Computed values

Q: What does r²SCAN with HSE06 band edges give for Rh$_3$Te$_2$/4H-SiC(0001) (remark: this method failed its lab check)?
A: The electron barrier is 1.55 eV and the hole barrier is 1.59 eV.

Q: What does r²SCAN+rVV10 with HSE06 band edges give for GeSe monolayer contacted by Ti(0001) (remark: the sheet didn't stay whole; this method failed a lab check: a barrier's change between two contacts, against spectra)?
A: The electron barrier is 1.127 eV and the hole barrier is 0.743 eV.

Q: What does r²SCAN+rVV10 with HSE06 band edges give for a 3C-Ag(111) contact on half-Heusler TmNiSb(110) (remark: this method failed a lab check: a barrier's change between two metals on one substrate; 4f levels left out)?
A: The electron barrier is 0.204 eV and the hole barrier is 0.179 eV.

Q: What does r²SCAN with HSE06 band edges give for La2Ni3 on 6H-SiC(0001) (remark: this method failed its lab check)?
A: The electron barrier is 0.95 eV and the hole barrier is 1.96 eV.

Q: What does r²SCAN+rVV10 with HSE06 band edges give for an orthorhombic Ni$_2$Si(100) contact on monoclinic SrSiO$_3$(11$\bar{1}$) (remark: this method failed a lab check: a barrier's change between two metals on one substrate)?
A: The electron barrier is 2.20 eV and the hole barrier is 4.26 eV.

Task: estimate the r²SCAN with HSE06 band edges result for α-FeSi$_2$/InGaAs$_2$(001) (remark: this method failed a lab check: a barrier's change between two contacts on one III–V crystal; this method failed a lab check: a barrier's change between two nitrides or other such compounds on Si or Ge).
Answer: electron barrier -0.214 eV and hole barrier 0.733 eV

Q: What does r²SCAN+rVV10 with HSE06 band edges give for P-421c Pd4S(110) on P63mc BeO(10-10) (remark: this method failed a lab check: a barrier's change between two metals on one substrate)?
A: The electron barrier is 5.65 eV and the hole barrier is 3.94 eV.

Task: estimate the r²SCAN with HSE06 band edges result for Pt$_2$Si/AlN(0001) (remark: this method failed its lab check).
Answer: electron barrier 3.14 eV and hole barrier 2.47 eV

Q: What does r²SCAN+rVV10 with HSE06 band edges give for WSSe monolayer (Se side down) contacted by Ni(111) (remark: this method failed a lab check: a barrier's change between two contacts, against spectra)?
A: The electron barrier is 0.905 eV and the hole barrier is 1.03 eV.

Task: estimate the r²SCAN+rVV10 with HSE06 band edges result for a hexagonal TaSi$_2$(10$\bar{1}$0) contact on SiO$_2$(001) (I$\bar{4}$2d) (remark: this method failed a lab check: a barrier's change between two metals on one substrate).
Answer: electron barrier 3.17 eV and hole barrier 4.65 eV

Task: estimate the r²SCAN with HSE06 band edges result for TiCu$_2$Al/CdSe(0001) (remark: this method failed its lab check).
Answer: electron barrier -0.41 eV and hole barrier 1.83 eV

Q: What does r²SCAN+rVV10 with HSE06 band edges give for a cubic YP(100) contact on TiO$_2$(100) (P4$_2$/mnm) (remark: this method failed a lab check: a barrier's change between two metals on one substrate)?
A: The electron barrier is 0.47 eV and the hole barrier is 2.91 eV.